* tetragonal Hf3Mn2Fe intermetallic [P4/mmm, tetragonal]: DFT-r2SCAN D(EF) with spin-orbit interaction 0.76 per eV per atom, E_coh with spin-orbit coupling 4.91 eV/atom
* tetragonal cadmium beryllium selenide (Cd4BeSe5) [I-4, tetragonal], (110) surface plane, outermost layer half a plane of Se, subsurface Cd, from the bulk band edges: DFT-HSE06 surface electron affinity (EA) 3.9 eV
* trigonal magnesium cadmium sulfide (MgCdS2) [P3m1, trigonal], under uniaxial strain of -3% in the [1-100] direction: CHGNet 0.3.0+D3(BJ) (machine-learned potential) lowest Γ-point phonon frequency excluding acoustic modes (imaginary reported as negative) 31.66 cm⁻¹
* orthorhombic ZrTiNb3 intermetallic [Cmcm, orthorhombic]: DFT-r2SCAN mean atoms-in-molecules (AIM) basin volume for Zr 16.9 Å3, mean atoms-in-molecules (AIM) basin volume for Ti 12.6 Å3, mean atoms-in-molecules (AIM) basin volume for Nb 21.3 Å3
* orthorhombic Y2PtAg intermetallic [Amm2, orthorhombic]: DFT-r2SCAN modulus of rigidity (G) 27.3 GPa, modulus of elasticity 74.3 GPa, Poisson's ratio ν 0.36, mass density 8.59 g/cm3, K 88.1 GPa, AU 0.43
* Hf2NiPdCu2Al2 [P-4m2]: DFT-r2SCAN optical absorption per unit volume of a small spherical particle in water between 400 and 700 nm 16 μm²/μm³, optical absorption per unit volume of a small spherical particle in water between 700 and 1350 nm 5.3 μm²/μm³
* monoclinic NaO2I [C2/c, monoclinic]: DFT-PBEsol me* 0.55 m_e
* SrLaMnTaO6 [Pc]: r²SCAN+U and HSE06 (remark: signs depend on the cell's orientation) piezoelectric coefficient d31 1.2 pC/N, piezoelectric coefficient d32 -0.5 pC/N, piezoelectric coefficient d33 -2.0 pC/N, piezoelectric coefficient d35 -0.3 pC/N
* tetragonal Ni2Pt9In intermetallic [P4/mmm, tetragonal]: DFT-r2SCAN magnetic moment per atom 0.0 μ_B/atom
* hexagonal platinum zinc germanide (Pt2Zn3Ge2) [P63/mmc, hexagonal]: DFT-r2SCAN Pt 5d partial density of states at the Fermi level per eV per Pt atom 0.15, Zn 3d partial density of states at the Fermi level per eV per Zn atom 0.008, Ge 4s partial density of states at the Fermi level per eV per Ge atom 0.045, Ge 4p partial density of states at the Fermi level per eV per Ge atom 0.32
* cubic niobium rhenium nitride (Nb4Re2N) [Fd-3m, cubic]: G0W0 from r²SCAN τe at 2 eV (G₀W₀) 6.5 fs, single-shot GW inelastic MFP of excited electrons at 2 eV 1.3 nm, single-shot GW inelastic MFP of excited electrons at 5 eV 0.4 nm, hot-hole lifetime at 2 eV (G0W0) 7.9 fs, G0W0 hole inelastic mean free path at 2 eV 1.4 nm
* rhombohedral CaMgAg4In2 intermetallic [R-3m, rhombohedral]: DFT-r2SCAN (remark: metallic, and in good metals electrons carry most of the heat) bulk modulus divided by modulus of rigidity 3.86, longitudinal sound velocity 3.37 km s⁻¹, transverse sound velocity 1.48 km s⁻¹, vm 1.67 km s⁻¹, Debye temperature TD 183 K, minimum lattice thermal conductivity 0.47 W/(m·K)